DFT results

Task: estimate the r2SCAN+rVV10 result for Ba3GeSe4 (space group Pmn21).
Answer: energy above the ground-state hull 90 meV/atom, cohesion energy 4.50 eV atom⁻¹ and mass density 4.86 g/cc